When AgSbSe2 (silver antimony diselenide) (space group R-3m, no. 166) is calculated with r²SCAN, the states at the Fermi level is 0.009 per eV per atom.